| Crystal | Symmetry | Method | Computed E<sub>g</sub>^dir [eV] |
|---|---|---|---|
| MgGe3Te4 | R-3m | HSE06 | 0.92 |